Calculated properties

Calculations on an O vacancy in CaBa2C6O6N6 (space group R-3) with HSE06 (remark: further charges may be stable) yield a (2+/1+) level relative to the valence band maximum of 0.82 eV, a (2+/1+) level's depth below the conduction band minimum of 5.21 eV, a (1+/0) level relative to the valence band maximum of 2.25 eV, a (1+/0) level's depth below the conduction band minimum of 3.78 eV, a (0/1−) level relative to the valence band maximum of 5.49 eV and a (0/1−) level's depth below the conduction band minimum of 0.54 eV.
Calculations on interstitial Be in BeCN2 (space group I-42d) with DD-RSH-CAM yield a (2+/1+) level relative to the valence band maximum of 4.09 eV and a (2+/1+) level's depth below the conduction band minimum of 3.16 eV.
With HSE06, we obtain for the complex formed by La incorporated on the Al sublattice and Ca incorporated on the Al sublattice in α-Al2O3 (space group R-3c) a (0/1−) level relative to the valence band maximum of 1.53 eV and a (0/1−) level's depth below the conduction band minimum of 6.58 eV.
Calculations on F incorporated on the Se sublattice in MgCaSe2 (space group R-3m) with r²SCAN with HSE06 band edges yield a (1+/0) level relative to the valence band maximum of 3.09 eV, a (1+/0) level's depth below the conduction band minimum of 0.28 eV, a (0/1−) level relative to the valence band maximum of 3.12 eV and a (0/1−) level's depth below the conduction band minimum of 0.25 eV.
Calculations on a Se interstitial in ZnCd2Se3 (space group Imm2) with HSE06 yield a (2+/1+) level relative to the valence band maximum of 0.21 eV, a (2+/1+) level's depth below the conduction band minimum of 1.50 eV, a (1+/0) level relative to the valence band maximum of 0.27 eV and a (1+/0) level's depth below the conduction band minimum of 1.44 eV.
With r²SCAN+rVV10 with HSE06 band edges, we obtain for a H vacancy in C16H6O8Pb2 (space group C2/m) (8j site at (0.09, 0.38, 0.72)) a (1+/0) level relative to the valence band maximum of 1.55 eV, a (1+/0) level's depth below the conduction band minimum of 1.70 eV, a (0/1−) level relative to the valence band maximum of 2.47 eV and a (0/1−) level's depth below the conduction band minimum of 0.78 eV.
Calculations on an O vacancy in perovskite TmLaO3 (on the 4c site with fractional coordinates (0.45, 0.25, 0.62)) with r²SCAN with HSE06 band edges (remark: further charges may be stable; 4f levels left out) yield a (1−/2−) level relative to the valence band maximum of 5.56 eV and a (1−/2−) level's depth below the conduction band minimum of 0.89 eV.
With r²SCAN with HSE06 band edges, we obtain for Li on Be's site in ZnBeSe2 (space group I-42d) (remark: further charges may be stable) a (0/1−) level relative to the valence band maximum of 0.23 eV and a (0/1−) level's depth below the conduction band minimum of 3.38 eV.
Calculations on W on Pa's site in RbPaS3 (space group Pm-3m) with DD-RSH-CAM yield a (1+/0) level relative to the valence band maximum of 0.79 eV, a (1+/0) level's depth below the conduction band minimum of 1.50 eV, a (0/1−) level relative to the valence band maximum of 0.81 eV, a (0/1−) level's depth below the conduction band minimum of 1.48 eV, a (1−/2−) level relative to the valence band maximum of 1.02 eV and a (1−/2−) level's depth below the conduction band minimum of 1.27 eV.
Calculations on Mg vacancy in CsMgH3 (space group R-3m) (site 6c at 0 0 0.38) with r²SCAN with HSE06 band edges yield a (2+/0) level relative to the valence band maximum of 1.73 eV, a (2+/0) level's depth below the conduction band minimum of 1.95 eV, a (0/2−) level relative to the valence band maximum of 2.74 eV and a (0/2−) level's depth below the conduction band minimum of 0.94 eV.
With r²SCAN with HSE06 band edges, we obtain for a Ga antisite on the Sc site in ordered Sc0.25Ga0.75N (space group Cm) (remark: Its formation energy is below zero at every Fermi level, so either the crystal takes up this defect in bulk, or a competing phase that would limit it isn't listed) a (1+/0) level relative to the valence band maximum of 0.14 eV and a (1+/0) level's depth below the conduction band minimum of 3.25 eV.
Calculations on interstitial Te in Zn8TeSe7 (space group F-43m) with r²SCAN with HSE06 band edges yield a (2+/1+) level relative to the valence band maximum of 0.22 eV and a (2+/1+) level's depth below the conduction band minimum of 1.91 eV.
Calculations on Li on Mg's site in MgCd3Te4 (space group I-42m) with r²SCAN+rVV10 with HSE06 band edges yield a (1+/0) level relative to the valence band maximum of 0.02 eV, a (1+/0) level's depth below the conduction band minimum of 1.99 eV, a (0/1−) level relative to the valence band maximum of 0.10 eV and a (0/1−) level's depth below the conduction band minimum of 1.91 eV.
Calculations on a Zn vacancy in Zn2CdS3 (space group Cc) (site at 0.0 0.25 0.5, multiplicity 4, Wyckoff letter a) with r²SCAN with HSE06 band edges yield a (2+/0) level relative to the valence band maximum of 0.55 eV, a (2+/0) level's depth below the conduction band minimum of 2.27 eV, a (1−/2−) level relative to the valence band maximum of 1.21 eV and a (1−/2−) level's depth below the conduction band minimum of 1.61 eV.
With r²SCAN with HSE06 band edges, we obtain for an O vacancy in SrBi6O20P4 (space group P-1) (lattice site 2i, frac. coords [0.32, 0.91, 0.9]) (remark: further charges may be stable) a (2+/0) level relative to the valence band maximum of 2.65 eV and a (2+/0) level's depth below the conduction band minimum of 2.28 eV.
With r²SCAN+rVV10 with HSE06 band edges, we obtain for N incorporated on the Te sublattice in AlAgTeSe (space group I212121) a (0/1−) level relative to the valence band maximum of 0.10 eV and a (0/1−) level's depth below the conduction band minimum of 1.97 eV.
With r2SCAN, we obtain for Sn incorporated on the Al site in a-Al25Hf12.5O62.5 (avg. over sites) (remark: the same calculation in HSE06 failed its lab check; a learned potential made the glass) a (1+/0) level relative to the valence band maximum of 3.20 eV, a (0/1−) level relative to the valence band maximum of 2.10 eV and a (1+/1−) level relative to the valence band maximum of 2.65 eV.
Calculations on Li incorporated on the Mg sublattice in Pt3Mg2O8 (space group C2/m) with r²SCAN with HSE06 band edges (remark: further charges may be stable) yield a (0/1−) level relative to the valence band maximum of 0.62 eV and a (0/1−) level's depth below the conduction band minimum of 2.42 eV.
With r²SCAN with HSE06 band edges, we obtain for Li on Mg's site in clinoenstatite (MgSiO3) (space group P21/c) (site 4e at 0.24 0.01 0.46) (remark: further charges may be stable) a (0/1−) level relative to the valence band maximum of 2.06 eV and a (0/1−) level's depth below the conduction band minimum of 4.66 eV.
Calculations on Nb incorporated on the Hf sublattice in HfSrSi3O9 (space group P-6c2) with HSE06 yield a (1+/0) level relative to the valence band maximum of 3.84 eV, a (1+/0) level's depth below the conduction band minimum of 2.71 eV, a (0/1−) level relative to the valence band maximum of 5.21 eV and a (0/1−) level's depth below the conduction band minimum of 1.34 eV.
With HSE06, we obtain for B incorporated on the Ta site in a-O71.43Ta28.57 (avg. over sites) (remark: this method failed its lab check; a learned potential made the glass) a (0/1−) level relative to the valence band maximum of 2.35 eV, a (0/1−) level's depth below the conduction band minimum of 2.53 eV, a (0/2−) level relative to the valence band maximum of 1.78 eV and a (0/2−) level's depth below the conduction band minimum of 3.10 eV.
With HSE06, we obtain for Ca incorporated on the Nd sublattice in NdI3O9 (space group P21/c) (remark: 4f levels left out) a (1+/1−) level relative to the valence band maximum of 1.03 eV and a (1+/1−) level's depth below the conduction band minimum of 3.88 eV.
With DD-RSH-CAM, we obtain for Ag on Cd's site in CdCN2 (space group R-3m) (remark: further charges may be stable) a (0/1−) level relative to the valence band maximum of 1.15 eV and a (0/1−) level's depth below the conduction band minimum of 3.42 eV.
With DD-RSH-CAM, we obtain for Cd incorporated on the C sublattice in 4H-SiC (space group P63mc) (on the 2b lattice site, (x, y, z) = (1/3, 2/3, 0.44)) (remark: further charges may be stable) a (1+/0) level relative to the valence band maximum of 2.02 eV, a (1+/0) level's depth below the conduction band minimum of 1.34 eV, a (0/1−) level relative to the valence band maximum of 2.79 eV, a (0/1−) level's depth below the conduction band minimum of 0.56 eV, a (1−/2−) level relative to the valence band maximum of 3.21 eV and a (1−/2−) level's depth below the conduction band minimum of 0.15 eV.